Simulation summary

With HSE06, we obtain for SrCu2Sn (space group R-3m) a calculated band gap of 0.00 eV.
Calculations on tetragonal HfOSe (space group P4/nmm) ((110) in-plane biaxial strain of -2.25%) with HLE17 yield a calculated band gap of 1.23 eV.
With HSE06, we obtain for rhombohedral ordered Ge0.125Si0.875 (space group R3m) a calculated band gap of 1.07 eV.
Calculations on rhombohedral NaRuBiSbO6 (space group R3) with optPBE-vdW yield a calculated band gap of 0.00 eV.
With HSE06, we obtain for a random substitutional alloy of Al3.5B0.5C3 (space group R-3m) a calculated band gap of 2.16 eV.
With r²SCAN+rVV10, we obtain for Tl3Bi2AsTe6 (space group C2/m) a calculated band gap of 0.45 eV.
With WC, we obtain for tetragonal LaPd4Sn2 (space group I4/mcm) a calculated band gap of 0.00 eV.
With r²SCAN+D3(BJ), we obtain for monoclinic ordered Mg0.6Zn0.4O (space group C2/m) ((010) in-plane biaxial strain of -1.5%) a calculated band gap of 3.62 eV.